1. TiSi on CdS(000-1): r2SCAN interface energy -0.27 J/m²
2. F6 Ga1 Na1 Zn1 (space group P-31c, No. 163): r2SCAN volume 12 Å³/atom
3. Ni8 Pd1 Pt2 (space group C2/m, No. 12): SevenNet-0 (machine-learned potential) lowest optical phonon at the zone centre (negative if imaginary) 82.37 cm⁻¹
4. L12 Ni3Ge (space group Pm-3m, No. 221), (110) facet, top layer half a plane of NiGe, then 2 Ni: r2SCAN surface energy 2.1 J/m2
5. Hf1 N1 Ni1 O1 (space group P21/m, No. 11): r2SCAN volume 10 Å³/atom
6. Al1 As1 F1 Na1 O4 (space group C2/c, No. 15): r2SCAN bulk over shear modulus 1.63, longitudinal sound speed 7.01 km/s, transverse sound speed 4.07 km/s, mean sound speed 4.51 km/s, Debye temperature 603 K, minimum lattice thermal conductivity 1.7 W/(m K)
7. Al1 Ge1 Ta4 (space group I422, No. 97): vdW-DF2 theoretical band gap 0.0 eV
8. Br4 Cs1 Pd1 Tl1 (space group Pmmm, No. 47): r2SCAN+rVV10 hole mass (along b) 1.6 m_e, hole mass (along a) 3.4 m_e, hole mass (along c) 8.1 m_e